Simulation summary

Task: estimate the r2SCAN+rVV10 result for Ga(NH3)F3 (Aem2).
Answer: ⟨q_Bader⟩(Ga) 2.15 e, ⟨q_Bader⟩(N) -1.23 e, ⟨q_Bader⟩(H) 0.47 e and ⟨q_Bader⟩(F) -0.78 e

Q: What does r2SCAN meta-GGA give for the Ti-Ru-Ir compound Ti5RuIr4 (P4/mmm)?
A: The ⟨q_Bader⟩(Ti) is 1.53 e, the ⟨q_Bader⟩(Ru) is -1.32 e and the ⟨q_Bader⟩(Ir) is -1.58 e.

Task: estimate the r2SCAN meta-GGA result for La3AgSi2 (lanthanum silver silicide) (Pnma).
Answer: ⟨q_Bader⟩(La) 1.29 e, ⟨q_Bader⟩(Ag) -0.79 e and ⟨q_Bader⟩(Si) -1.55 e

Task: estimate the r2SCAN+rVV10 result for C16H12Br2N4O (Fdd2).
Answer: ⟨q_Bader⟩(C) 0.14 e, ⟨q_Bader⟩(H) 0.18 e, ⟨q_Bader⟩(O) -1.27 e, ⟨q_Bader⟩(N) -0.77 e and ⟨q_Bader⟩(Br) -0.02 e

Q: What does r2SCAN+rVV10 give for K2NpTe3 (C2/m)?
A: The ⟨q_Bader⟩(K) is 0.79 e, the ⟨q_Bader⟩(Np) is 1.74 e and the ⟨q_Bader⟩(Te) is -1.11 e.

Task: estimate the r2SCAN meta-GGA result for CaAg2AlF8 (calcium silver aluminum fluoride) (P2/m).
Answer: ⟨q_Bader⟩(Ag) 1.07 e, ⟨q_Bader⟩(Ca) 1.70 e, ⟨q_Bader⟩(Al) 2.64 e and ⟨q_Bader⟩(F) -0.81 e

Q: What does r2SCAN meta-GGA give for La4Zn5Ge6 (lanthanum zinc germanide) (Cmc21)?
A: The ⟨q_Bader⟩(La) is 1.48 e, the ⟨q_Bader⟩(Zn) is 0.12 e and the ⟨q_Bader⟩(Ge) is -1.09 e.

Q: What does r2SCAN meta-GGA give for MgCdO2 (R-3m)?
A: The ⟨q_Bader⟩(Mg) is 1.75 e, the ⟨q_Bader⟩(Cd) is 1.22 e and the ⟨q_Bader⟩(O) is -1.48 e.

Q: What does r2SCAN meta-GGA give for Br4Hg7P6 (P21/c)?
A: The ⟨q_Bader⟩(Hg) is 0.39 e, the ⟨q_Bader⟩(P) is -0.06 e and the ⟨q_Bader⟩(Br) is -0.60 e.

Task: estimate the r2SCAN meta-GGA result for F7GeK3 (P4/mbm).
Answer: ⟨q_Bader⟩(K) 0.91 e, ⟨q_Bader⟩(Ge) 2.79 e and ⟨q_Bader⟩(F) -0.79 e

Task: estimate the r2SCAN+U result for LiMnNp2O8 (lithium manganese neptunium oxide) (Cmmm).
Answer: ⟨q_Bader⟩(Li) 0.92 e, ⟨q_Bader⟩(Mn) 1.90 e, ⟨q_Bader⟩(Np) 2.86 e and ⟨q_Bader⟩(O) -1.07 e

Q: What does r2SCAN meta-GGA give for Ta3CrGa2C2 (tantalum chromium gallium carbide) (P3m1)?
A: The ⟨q_Bader⟩(Ta) is 1.31 e, the ⟨q_Bader⟩(Cr) is 1.07 e, the ⟨q_Bader⟩(Ga) is -0.61 e and the ⟨q_Bader⟩(C) is -1.89 e.

Q: What does r2SCAN meta-GGA give for orthorhombic LaGaO3 (Pnma)?
A: The ⟨q_Bader⟩(La) is 2.16 e, the ⟨q_Bader⟩(Ga) is 2.00 e and the ⟨q_Bader⟩(O) is -1.39 e.

Task: estimate the r2SCAN+rVV10 result for PuSb (plutonium monoantimonide) (P4/mmm).
Answer: ⟨q_Bader⟩(Pu) 1.17 e and ⟨q_Bader⟩(Sb) -1.17 e

Task: estimate the r2SCAN meta-GGA result for Rb2LiVO4 (rubidium lithium vanadium oxide) (Cmc21).
Answer: ⟨q_Bader⟩(Rb) 0.86 e, ⟨q_Bader⟩(Li) 0.89 e, ⟨q_Bader⟩(V) 2.20 e and ⟨q_Bader⟩(O) -1.21 e

Q: What does r2SCAN+rVV10 give for AgCuGe2Te4 (Fmm2)?
A: The ⟨q_Bader⟩(Ag) is 0.15 e, the ⟨q_Bader⟩(Cu) is 0.22 e, the ⟨q_Bader⟩(Ge) is 0.38 e and the ⟨q_Bader⟩(Te) is -0.28 e.

Q: What does r2SCAN+U give for RbIn2NpBr6 (rubidium indium neptunium bromide) (R3)?
A: The ⟨q_Bader⟩(Rb) is 0.86 e, the ⟨q_Bader⟩(In) is 0.75 e, the ⟨q_Bader⟩(Np) is 1.99 e and the ⟨q_Bader⟩(Br) is -0.73 e.

Task: estimate the r2SCAN meta-GGA result for HfSnO4 (I41md).
Answer: ⟨q_Bader⟩(Hf) 2.77 e, ⟨q_Bader⟩(Sn) 2.62 e and ⟨q_Bader⟩(O) -1.35 e

Task: estimate the r2SCAN+U result for EuVSi2O7 (C2).
Answer: ⟨q_Bader⟩(Eu) 2.04 e, ⟨q_Bader⟩(V) 2.12 e, ⟨q_Bader⟩(Si) 3.32 e and ⟨q_Bader⟩(O) -1.54 e

Task: estimate the r2SCAN+U+rVV10 result for K2CoBr5 (potassium cobalt bromide) (I4mm).
Answer: ⟨q_Bader⟩(K) 0.87 e, ⟨q_Bader⟩(Co) 1.06 e and ⟨q_Bader⟩(Br) -0.56 e

Q: What does r2SCAN meta-GGA give for the Rh-Ir-Cu compound Rh12Ir3Cu (P4/mmm)?
A: The ⟨q_Bader⟩(Rh) is 0.02 e, the ⟨q_Bader⟩(Ir) is -0.16 e and the ⟨q_Bader⟩(Cu) is 0.23 e.

Q: What does r2SCAN meta-GGA give for the Hf-Ni-Al compound HfNiAl2 (Cmcm)?
A: The ⟨q_Bader⟩(Hf) is 1.36 e, the ⟨q_Bader⟩(Ni) is -3.24 e and the ⟨q_Bader⟩(Al) is 0.94 e.

Q: What does r2SCAN meta-GGA give for PuIr3B2 (plutonium iridium boride) (P6/mmm)?
A: The ⟨q_Bader⟩(Pu) is 1.30 e, the ⟨q_Bader⟩(Ir) is -0.49 e and the ⟨q_Bader⟩(B) is 0.08 e.

Task: estimate the r2SCAN+rVV10 result for C12H13BrO2 (C2).
Answer: ⟨q_Bader⟩(C) 0.16 e, ⟨q_Bader⟩(H) 0.04 e, ⟨q_Bader⟩(O) -1.20 e and ⟨q_Bader⟩(Br) -0.10 e